Calculated properties

| formula | symmetry | system | functional | remark | result |
|---|---|---|---|---|---|
| Cu3Nb2O8 | P-1, triclinic | - | r2SCAN | - | shear modulus 54 GPa; Young's modulus 140 GPa |
| Cu3Mg2SbO6 | R-3c, rhombohedral | holes | r2SCAN with spin–orbit coupling | The undoped crystal's own electrons and holes change the coefficient by 10 μV/K or more up to 10¹⁸ per cm³ at 900 K, and the second set's often at heavier doping and lower temperature too. Those values hang on the gap, and on giving electrons and holes the same relaxation time. r2SCAN usually makes a gap too narrow. HSE06 gives these bands a gap of 2.50 eV | Seebeck coefficient at 300 K (doping 1e+18 per cm³) 810 μV/K; Seebeck coefficient at 300 K (doping 1e+19 per cm³) 612 μV/K; Seebeck coefficient at 300 K (doping 1e+20 per cm³) 415 μV/K; Seebeck coefficient at 300 K (doping 1e+21 per cm³) 228 μV/K |
| BaV(PO4)2 | C2/m, monoclinic | - | HSE06 | - | electronic permittivity 3.28; refractive index 1.81; birefringence 0.124; reflectance below the gap 0.083; electronic polarisability 16.8 Å³ per formula unit |
| KCuRuF6 | C2 | - | r2SCAN | - | field gradient Vzz (K) -1.82 ×10²¹ V/m²; field gradient's asymmetry (K) 0.05; quadrupole coupling size (K) 2.65 MHz; highest NQR line (K) 1.33 MHz; field gradient Vzz (Cu) -17.2 ×10²¹ V/m²; field gradient's asymmetry (Cu) 0.08 |
| Pt3ZnSi5 | C2/c | - | r2SCAN | - | interband ε2 (3 eV) 8.8; interband ε2 (5 eV) 9.8 |
| Rb4OBr2 | I4/mmm, tetragonal | - | r2SCAN+rVV10 | - | electron density of states mass 0.41 m_e; effective density of conduction states at 300 K 6.5e+18 per cm³; distance to the next conduction band 1.59 eV; hole mass 1.4 m_e; hole density of states mass 5.9 m_e; effective density of valence states at 300 K 3.6e+20 per cm³ |
| BiCoOsO6 | P312, trigonal | - | r2SCAN+U | - | sizes of spin moments (with spin-orbit coupling, Os) 0.85 μB; net spin moment (with spin-orbit coupling) 1.86 μB per formula unit |
| Tl2Ni3Se4 | Fmmm, orthorhombic | T/K = 300 | r2SCAN | - | frequency below which heat is carried in 100 nm grains (50%) 83 cm-1; frequency below which heat is carried in 100 nm grains (90%) 164 cm-1 |
| TiTaCu | P4/nmm, tetragonal | - | PBEsol | - | volume 15 Å³/atom |
| Rh6AuIn5 | Cmmm, orthorhombic | - | r2SCAN | - | bulk modulus 176 GPa |
| Ti2GaGe3 | Amm2, orthorhombic | - | anisotropic Eliashberg theory in r2SCAN | - | superconducting temperature by anisotropic Eliashberg theory in r2SCAN, with any correction for spin-orbit coupling 0.0 K |
| VAu3(10-10) surface | P63/mmc, hexagonal | 9.9 Å thick film | PBEsol+DMFT | not the ground state | largest lasting moment of a d shell in the paramagnet 3.160 μB; largest instantaneous moment of a d shell 3.358 μB |